Calculated properties

Experimentally, LaGeBO5 (phase not stated) has a refractive index of 1.8166 (single crystal, at 632.8 nm, in the basal plane, 296 K, undoped). According to r2SCAN, of the electrons alone, at long wavelengths, LaGeBO₅ stillwellite (P3₁, no. 144) has a double refraction of 0.033 and an index of refraction (n) of 1.860.
At the r²SCAN level, Ag1 B1 Ti1 (P3̄m1, no. 164) shows an electric field gradient Vzz at B of 0.03 ×10²¹ V/m².
According to r2SCAN+rVV10, La4 P2 Sn1 (Cmcm, no. 63) has a relative change in magnetic moment per unit volumetric strain, (dM/M)/(dV/V) of 0.72 and an inverse volume compressibility of 59.5 GPa.
According to r²SCAN, B4 Ce1 Re1 (Pbam, no. 55) has a 450 nm reflectance of 45 %, a 550 nm reflectance of 47 %, a 633 nm reflectance of 45 % and a 650 nm reflectance of 46 %.